formula; symmetry; method; layer electron affinity [eV]; layer thickness between outermost nuclei [Å]; layer spacing in the crystal [Å]; shortest contact between layers [Å]
monoclinic TiSnF6; P2/c, No. 13; r²SCAN+rVV10; 4.16; 3.58; 5.42; 2.78